First-principles data

[GGA-PBEsol] Rb2KNbO4 in I-42m: unit cell volume = 368.6 Å³, number of formula units Z = 2
[revPBE+D3] B2 ZrRu in Pm-3m: cell volume (Z = 1) = 33.42 Å³
[r²SCAN+rVV10] Bi2 Cl9 Tl3 in P321: cell volume = 437.9 Å³, number of atoms in the cell = 14
[PET-OMat-S (machine-learned potential)] MnFe3Co2Si2 in P-4m2: unit cell volume (8 atoms) = 88.18 Å³
[Stillinger-Weber (force field)] Hg5S3Se2 in R3m: unit cell volume (hexagonal axes) = 788.0 Å³, number of formula units Z = 3
[r²SCAN+U] AlMo(BO3)2 in Pnn2: cell volume (20 atoms) = 192.2 Å³, volume per atom = 9.610 Å³
[GGA-PBEsol] BaSrTi2O6 in Fm-3m: unit-cell volume (40 atoms) = 490.2 Å³
[BEEF-vdW] As3 In4 Sb1 Sn4 in P-43m: cell volume V = 379.7 Å³, number of formula units Z = 1